Simulation summary

Within DFT-PBEsol, alpha-Sn2Co3 is found to have a bulk modulus of 171 GPa.

CaAgF5 (P-1) was studied in DFT-r2SCAN (remark: has imaginary modes), where its most imaginary phonon frequency equals -38 cm-1, its highest phonon frequency equals 629 cm-1 and its highest longitudinal phonon frequency at gamma equals 629 cm-1.

Si on P's site in Zn7P10 (Fdd2) (site 16b at 0.05 0.37 0.6) was studied in r2SCAN with HSE06 band edges, where its emission width at 300 K (electron capture at charge 0) equals 0.24 eV.

Ag3Pd2 (C2/m) was studied in RPA@r2SCAN, where its formation energy equals -0.08 eV/atom.